First-principles data

Sn3PbSi2 [I-4m2]
functional: PET-OMat-S (machine-learned potential)
cell volume per atom: 31.7 A^3/atom

Cu2AlBS4 [I-4]
functional: HSE06
softest optical mode frequency at q = 0 (negative if unstable): 85.92 1/cm

La3Fe2Ge2N3 [I4/mmm]
functional: r2SCAN
stiffness matrix element C11: 180 GPa
stiffness matrix element C12: 99.6 GPa
stiffness matrix element C13: 80.6 GPa
stiffness matrix element C33: 262 GPa
stiffness matrix element C44: 69.7 GPa
stiffness matrix element C66: 72.0 GPa

2H-WSe2, La_W
functional: r2SCAN+rVV10 with HSE06 band edges
remark: further charges may be stable
(−/0) acceptor level above the valence band: 0.42 eV
(−/0) acceptor level below the conduction band: 1.08 eV
(2−/−) double acceptor level above the valence band: 0.83 eV
(2−/−) double acceptor level below the conduction band: 0.67 eV

(10-10)-oriented Ca2RhAl3 surface [P6_3/mmc], t_film = 4.8 Å
functional: PBEsol
remark: doubtful
N(E) within ~0.2 eV of EF: 0.883 states/eV per atom

Sr2ScMoO6 [C2/m]
functional: r2SCAN+U
mean atomic spin moment of molybdenum including its induced spin density: 1 μB

Hg2HfCl5 [P-1]
functional: r2SCAN+rVV10
real part of the dielectric function at 633 nm: 3.8
imaginary part of the dielectric function at 633 nm: 0.35

Fe1.25V3.75SiB2 [I4/mcm], configurationally random alloy
functional: r2SCAN
mean magnitude of ms(Fe) inside atomic spheres: 2.26 μB
mean magnitude of ms(V) inside atomic spheres: 0.06 μB

Nb
functional: MS2
elastic stiffness coefficient c33: 256 GPa
elastic stiffness coefficient c44: 13.3 GPa
elastic stiffness coefficient c66: 13.3 GPa
experiment: C44 = 28.7 GPa (bcc, 298 K)

Ta4FeSi [P4/mcc]
functional: r2SCAN
remark: metallic, and in good metals electrons carry most of the heat
ratio of bulk modulus to shear modulus: 1.76
compressional wave velocity: 5.24 km s⁻¹
S-wave velocity VS: 2.98 km s⁻¹
vm: 3.31 km s⁻¹
TD: 392 K
minimum lattice thermal conductivity κ_min: 0.98 W/m-K

CaHf2Pt2 [I4/mmm]
functional: HSEsol
softest optical mode frequency at q = 0 (negative if unstable): 111.5 1/cm

Zr3GeO8 [I-42m], Al_Ge
functional: DD-RSH-CAM
(−/+) transition level above the valence band: 1.73 eV
(−/+) transition level below the conduction band: 5.02 eV